{"compound": "TiSeCl", "space_group": "P2_1/m", "method": "HSE06+D3", "magnetic moment per formula unit [μB]": 0.00}
{"compound": "Ba12Sr4Ti15SnO48", "space_group": "R3m", "method": "r2SCANh", "magnetic moment per formula unit [μB]": 0.00}
{"compound": "Ca3Al8IrO16", "space_group": "Cm", "method": "r2SCAN", "remark": "the magnetic order is undecided", "magnetic moment per formula unit [μB]": 3.00}
{"compound": "Cs2PdH4", "space_group": "I4/mmm", "method": "r2SCAN", "magnetic moment per formula unit [μB]": 0.00}
{"compound": "KSr5Pt6", "space_group": "P-6m2", "method": "r2SCAN+rVV10", "magnetic moment per formula unit [μB]": 0.00}
{"compound": "RbSnClF2", "space_group": "Cm", "method": "rev-vdW-DF2", "magnetic moment per formula unit [μB]": 0.00}
{"compound": "Cs2SiTe3", "space_group": "C2/m", "method": "r2SCAN+rVV10", "magnetic moment per formula unit [μB]": 0.00}
{"compound": "Mg9W12(OH)2S24IBr9Cl6", "space_group": "P3", "method": "r2SCAN", "magnetic moment per formula unit [μB]": 0.00}
{"compound": "K3GaSb2", "space_group": "Ibam", "method": "r2SCAN+rVV10", "magnetic moment per formula unit [μB]": 0.00}
{"compound": "MnPtGa4", "space_group": "P42/mmc", "method": "r2SCAN", "magnetic moment per formula unit [μB]": 0.00}
{"compound": "MnAu3", "space_group": "I4/mmm", "method": "MS-B86bl", "remark": "not the ground state", "magnetic moment per formula unit [μB]": 4.53}
{"compound": "ScVSe2Te2", "space_group": "P-6m2", "method": "r2SCAN", "remark": "another spin order may be lower", "magnetic moment per formula unit [μB]": 1.40}